r²SCAN+rVV10 run on WS2/ZrNI bilayer finished: binding energy Eb = 16.48 meV/Å², interfacial distance = 3.621 Å, potential step due to the interface dipole = 0.071 eV
r²SCAN+rVV10 run on Bi2Te3 on PbI2 finished: binding energy Eb = 10.17 meV/Å², interfacial distance = 3.734 Å